Computed values

Compound & Symmetry & Method & Permittivity at 633 nm (ε1) & Permittivity at 633 nm (ε2) \\
\hline
CuMgZn$_2$S$_4$ & I$\bar{4}$2m & r2SCAN meta-GGA & 3.2 & 0.79 \\
ZrIr$_5$ & Cmmm & r2SCAN meta-GGA & -5.5 & 37 \\
Y$_4$TlIn$_3$ & P4/mmm & r2SCAN meta-GGA & -4.7 & 25 \\
BaAg$_2$Sn$_2$ & C2/m & r2SCAN meta-GGA & 3.0 & 13 \\
TaRu2Zn & P4/mmm & r2SCAN meta-GGA & 17 & 21 \\
Pu3Al & Pm-3m & r2SCAN meta-GGA & -4.9 & 27 \\
Sc$_4$P$_3$S & Cmmm & r2SCAN meta-GGA & 8.2 & 7.9 \\
Sc$_5$RuGa$_4$ & P4/mmm & r2SCAN meta-GGA & 0.45 & 28 \\